Calculated properties

Crystal  Space group  Functional  Result
GdZrN2  R-3m, No. 166  PBE  volume of the unit cell (hexagonal axes) 162.2 Å³; number of atoms in the cell 12; volume per atom 13.52 Å³
Ti2NbSn  Fm-3m, No. 225  r²SCAN  unit-cell volume (Z = 4) 285.3 Å³
CsSr2AtO6  R3, No. 146  r²SCAN  volume of the conventional unit cell (hexagonal axes, 30 atoms) 567.0 Å³; volume per atom 18.90 Å³
AgCoF4  Cmmm, No. 65  r2SCAN+U  unit cell volume 165.8 Å³; number of atoms in the cell 12
TeSe2  C2/m, No. 12  HSE06+D3(BJ)  cell volume 154.7 Å³; number of formula units Z 2; volume per atom 25.79 Å³
rock salt magnesium sulfide  Fm-3m, No. 225  r2SCAN+rVV10  volume of the conventional unit cell (Z = 4) 139.8 Å³
Sc4AlInN6  C2/m  BLYP  volume of the conventional unit cell (24 atoms) 281.2 Å³
rock-salt ZrN  Fm-3m  PBE  unit cell volume (8 atoms) 97.63 Å³
Rb3AlV2O8  P-3m1, No. 164  r2SCAN+rVV10  unit cell volume (14 atoms) 209.7 Å³; volume per atom 14.98 Å³
Ta  Im-3m  PET-MAD-S 1.6 (machine-learned potential)  unit-cell volume 36.25 Å³; number of atoms in the cell 2
Rh2CuAuZn2Ge  I4mm, No. 107  r²SCAN  unit-cell volume (Z = 2) 193.2 Å³
InGa5Te6  Cm, No. 8  PET-MAD-S 1.6+D3(BJ) (machine-learned potential)  cell volume V (Z = 2) 747.4 Å³